First-principles data

Q: What does r2SCAN+rVV10 give for Mg$_3$BiO$_5$ in #2?
A: The crystal density is 5.93 g/cm^3, the energy relative to competing phases is 47 meV/atom and the atomisation energy per atom is 4.83 eV/atom.

Task: estimate the MS2 result for gillespite (FeBaSi$_4$O$_{10}$).
Answer: isotropic shear modulus 26.7 GPa, tensile modulus (isotropic) 72.6 GPa, isotropic Poisson's ratio 0.361, C11 158 GPa, C12 93.0 GPa and C13 58.6 GPa

Task: estimate the DFT-r2SCAN result for K$_3$CaCO$_7$P in #11.
Answer: conduction-band effective mass 0.63 m0

Task: estimate the rVV10 result for cubic RuSe$_2$.
Answer: calculated minimum direct band gap 0.59 eV

Task: estimate the DFT-HSE06 result for FeZnCa$_2$O$_6$ in #148.
Answer: calculated E$_g$ (one spin channel) 3.36 eV

Task: estimate the DFT-r2SCAN result for Sc$_8$PSe$_3$S$_3$ in #166.
Answer: magnitude of the S quadrupole coupling constant 0.914 MHz and highest S NQR frequency 0.462 MHz

Task: estimate the SevenNet-0 (machine-learned potential) result for InBaGe in #62.
Answer: formation enthalpy -0.56 eV/atom

Q: What does r2SCAN+U give for In3V2F9 in R-3c?
A: The Néel temperature is 0.82 K, the MFA critical temperature T$_c$ is 19 K, the paramagnetic Curie–Weiss temperature is -18 K, the magnon band width is 1.5 meV, the largest spin-wave velocity is 0.69 km s⁻¹ and the slowest magnon speed is 0.43 km s⁻¹.

Task: estimate the the bands' velocities (r2SCAN, with PBEsol's spin-orbit correction) result for Pd$_2$RhTh in #123 (spin-orbit: if heavy).
Answer: unscreened plasma frequency ω$_p$ from the r²SCAN functional 4.31 eV

Task: estimate the r2SCAN+SOC result for n-type carriers in PtS$_4$F in #2.
Answer: thermoelectric power at 300 K and a carrier density of 1e+18 cm⁻³ -606 μV K⁻¹, thermoelectric power at 300 K and a carrier density of 1e+19 cm⁻³ -409 μV K⁻¹, thermoelectric power at 300 K and a carrier density of 1e+20 cm⁻³ -223 μV K⁻¹ and thermoelectric power at 300 K and a carrier density of 1e+21 cm⁻³ -83 μV K⁻¹

Q: What does r2SCAN+D3 give for Ti2GeC MAX phase in P63/mmc?
A: The incompressibility is 173 GPa.
Experiment gives it a bulk modulus of 211 GPa (MAX phase).

Task: estimate the r2SCAN with HSE06 band edges result for Se on P's site in LaSiP3 in P21/c (site 4e at 0.32 0.71 0.74) (remark: further charges may be stable).
Answer: (0/+) charge transition level above the VBM 1.25 eV and (0/+) charge transition level below the CBM 0.02 eV